DFT results

When monoclinic Sc2Co2Zn (C2/c) is calculated with r2SCAN meta-GGA, the modulus of rigidity (G) is 35.1 GPa, the modulus of elasticity is 94.3 GPa, the negative ratio of transverse to axial strain is 0.34, the mass density is 5.78 g cm⁻³, the modulus of hydrostatic compression is 101 GPa and the universal anisotropic index is 0.37.

When orthorhombic La4Al3Si (Pmm2) is calculated with r2SCAN meta-GGA, the modulus of rigidity (G) is 27.0 GPa, the modulus of elasticity is 68.5 GPa, the negative ratio of transverse to axial strain is 0.27, the mass density is 4.79 g cm⁻³, the modulus of hydrostatic compression is 49.0 GPa and the universal anisotropic index is 0.95.